Calculations on ZrCl$_{3}$ (No. 71) with r²SCAN+rVV10 yield a net moment of 0.0 μB/atom.
Calculations on ScNi$_{2}$Sn (No. 225) (cell parameters taken from ScNi$_{2}$Ga) with DFT-r2SCAN yield a net moment of 0.0 μB/atom.
Calculations on NaCoZr$_{2}$F$_{11}$ (No. 12) with r²SCAN+U (remark: the magnetic order is undecided) yield a net moment of 0.2 μB/atom.
With DFT-r2SCAN, we obtain for Zr2TiNi9 (R-3m) a net moment of 0.0 μB/atom.
Calculations on Hg$_{2}$I$_{3}$Br (No. 8) with r²SCAN+rVV10 yield a net moment of 0.0 μB/atom.
Calculations on CsRbCoH$_{5}$ (No. 11) with DFT-PBEsol yield a net moment of 0.0 μB/atom.
With DFT-r2SCAN, we obtain for GeSO3F4 (C2) a net moment of 0.0 μB/atom.
Calculations on Mg$_{2}$AgAlGe$_{2}$ (No. 115) with DFT-PBE yield a net moment of 0.0 μB/atom.